Simulation summary

compound & space group & theory & result \\
\hline
CsPuSiS4 & P-1 & r2SCAN+rVV10 & density of states effective mass for electrons 9.0 m_0; N$_{c}$ at room temperature 6.8e+20 per cm³; spacing of the two lowest conduction bands in the spin channel of the CBM 0.02 eV; spin splitting between the conduction band edges 1.60 eV; hole effective mass 31 m_0; effective hole mass for density of states calculations 13 m_0 \\
orthorhombic BiGaTe & Pnma & r2SCAN+rVV10 & density 7.20 g/cm3; energy above the lowest-energy combination of other phases 24 meV atom⁻¹; E$_{coh}$ per atom 2.95 eV/atom \\